Computed values

crystal, space group, functional, result
perovskite YGaO₃, -, MACE-MPA-0+D3(BJ) (machine-learned potential), cell volume 223.4 Å³; number of atoms in the cell 20; volume per atom 11.17 Å³
TaO₂(ClO₂), "P2₁, no. 4", r2SCAN+rVV10, volume of the conventional unit cell 171.1 Å³; number of atoms in the cell 12; volume per atom 14.26 Å³